Computed values

With r2SCAN, we obtain for tetragonal MoRh4 in I4/mmm, tetragonal a unit cell volume of 140.7 Å³ and a number of atoms in the cell of 10.
Calculations on orthorhombic MgCuSb in Pnma, orthorhombic with r2SCAN yield a cell volume V (24 atoms) of 469.2 Å³.